DFT results

r²SCAN gives the (101) surface of Sr2CuInO3S in P4/nmm (ending in O over In, from the bulk band edges) a surface ionization energy of 3.62 eV.

r²SCAN predicts that a (310) slab of NbHfO₄ in I4₁md, no. 109 (terminated by 2 O, with HfNb beneath, from the bulk band edges) has a surface ionization energy of 4.22 eV.

r²SCAN predicts that the (110) surface of scheelite-type KTcO4 in I41/a (ending in O over O, from the bulk band edges) has a surface ionization energy of 7.99 eV.

r2SCAN+rVV10 predicts that a (122) slab of C₆H₄CuN₅ in P-1, no. 2 (CuN-terminated, with N beneath, from the bulk band edges) has a surface ionization energy of 4.68 eV.

r2SCAN+rVV10 predicts that a (31-1) slab of Sr₄SeS₃ in C2/m, no. 12 (Sr₄SeS₃-terminated, with Sr₄SeS₃ beneath, from the bulk band edges) has a surface ionization energy of 4.79 eV.

HSE06 predicts that a (11-20) slab of BeLiSb in P6₃mc, no. 186 (BeLiSb-terminated, with BeLiSb beneath, from the bulk band edges) has a surface ionization energy of 3.99 eV.

HSE06 gives a (100) slab of elpasolite BiNaCs₂F₆ (terminated by a half layer of Cs₂F₂, with NaBiF₄ beneath, from the bulk band edges) a surface ionization energy of 6.09 eV.

HSE06 predicts that the (101) surface of Sr3Al2N4 in Pnna (ending in Sr over Sr and N, from the bulk band edges) has a surface ionization energy of 2.46 eV.

r²SCAN predicts that a (110) slab of GaLiO₂ in Pna2₁, no. 33 (LiO-terminated, with Li beneath, from the bulk band edges) has a surface ionization energy of 7.21 eV.

WC gives a (010) slab of ZnBeS₂ in Pmn2₁, no. 31 (thickness t = 14.5 Å) a surface ionization energy of 5.94 eV.

HSE06 predicts that a (010) slab of CaSeO₄ in Cmce, no. 64 (O-terminated, with CaSeO₂ beneath, from the bulk band edges) has a surface ionization energy of 9.18 eV.

r2SCAN+U predicts that a (010) slab of MnZnSiO₄ in Cmcm, no. 63 (terminated by a half layer of O, with Zn beneath, from the bulk band edges) has a surface ionization energy of 6.93 eV.

r2SCAN+rVV10 gives a (0001) slab of Bi₂Pb₃Te₂S₄ in R-3m, no. 166 a surface ionization energy of 5.39 eV.

r²SCAN gives the (11-20) surface of Ga5N2P2Sb in R3m (3.6 Å film) a surface ionization energy of 5.51 eV.

HSE06 gives a (0001) slab of Mg₂SrN₂ in P-3m1, no. 164 (Mg-terminated, with N beneath, from the bulk band edges) a surface ionization energy of 3.63 eV.

HISS predicts that Sn substituting for Bi (next to 2 S and 4 Te) in a sheet of Bi2Sb4S4Te5 (1 in 4) (remark: doubtful) has an ionization energy of 5.41 eV.